Computed values

| Compound | Space group | Theory | Result |
|---|---|---|---|
| BSe2 | P21/c | r2SCAN+rVV10 | mean atoms-in-molecules (AIM) charge on B 1.06 e; mean atoms-in-molecules (AIM) charge on Se -0.53 e |
| trigonal Bi2Sn5S8 | P-3m1 | r2SCAN+rVV10 | mean atoms-in-molecules (AIM) charge on Bi 1.29 e; mean atoms-in-molecules (AIM) charge on Sn 1.06 e; mean atoms-in-molecules (AIM) charge on S -0.99 e |
| ZrNi2Ir | Pmmn | r²SCAN | mean atoms-in-molecules (AIM) charge on Zr 1.71 e; mean atoms-in-molecules (AIM) charge on Ni -0.26 e; mean atoms-in-molecules (AIM) charge on Ir -1.20 e |
| tetragonal La2YSnO | P4/mmm | r²SCAN | mean atoms-in-molecules (AIM) charge on La 1.11 e; mean atoms-in-molecules (AIM) charge on Y 1.34 e; mean atoms-in-molecules (AIM) charge on Sn -2.03 e; mean atoms-in-molecules (AIM) charge on O -1.53 e |
| monoclinic K3LiU2Se6 | C2/m | r2SCAN+rVV10 | mean atoms-in-molecules (AIM) charge on K 0.80 e; mean atoms-in-molecules (AIM) charge on Li 0.92 e; mean atoms-in-molecules (AIM) charge on U 1.98 e; mean atoms-in-molecules (AIM) charge on Se -1.21 e |
| AuCrGeSe3 | Cmcm | r²SCAN | mean atoms-in-molecules (AIM) charge on Au -0.05 e; mean atoms-in-molecules (AIM) charge on Cr 1.27 e; mean atoms-in-molecules (AIM) charge on Ge 0.77 e; mean atoms-in-molecules (AIM) charge on Se -0.66 e |
| tetragonal Tl4MgBr6 | P4/mnc | r2SCAN+rVV10 | mean atoms-in-molecules (AIM) charge on Tl 0.67 e; mean atoms-in-molecules (AIM) charge on Mg 1.71 e; mean atoms-in-molecules (AIM) charge on Br -0.73 e |
| orthorhombic CsLiO | Cmce | r2SCAN+rVV10 | mean atoms-in-molecules (AIM) charge on Cs 0.72 e; mean atoms-in-molecules (AIM) charge on Li 0.87 e; mean atoms-in-molecules (AIM) charge on O -1.59 e |
| C20H6F8N6O6 | P-1 | r2SCAN+rVV10 | mean atoms-in-molecules (AIM) charge on C 0.97 e; mean atoms-in-molecules (AIM) charge on H 0.07 e; mean atoms-in-molecules (AIM) charge on O -1.16 e; mean atoms-in-molecules (AIM) charge on N -1.27 e; mean atoms-in-molecules (AIM) charge on F -0.67 e |
| tetragonal Sr2Au4Al3Ge | P-4m2 | r²SCAN | mean atoms-in-molecules (AIM) charge on Sr 1.42 e; mean atoms-in-molecules (AIM) charge on Au -1.88 e; mean atoms-in-molecules (AIM) charge on Al 1.56 e; mean atoms-in-molecules (AIM) charge on Ge 0.00 e |
| monoclinic ScZrFeSi2 | C2/m | r²SCAN | mean atoms-in-molecules (AIM) charge on Sc 1.50 e; mean atoms-in-molecules (AIM) charge on Zr 1.46 e; mean atoms-in-molecules (AIM) charge on Fe -0.52 e; mean atoms-in-molecules (AIM) charge on Si -1.22 e |
| monoclinic Ta2TeSe2 | C2/m | r2SCAN+rVV10 | mean atoms-in-molecules (AIM) charge on Ta 1.12 e; mean atoms-in-molecules (AIM) charge on Te -0.58 e; mean atoms-in-molecules (AIM) charge on Se -0.83 e |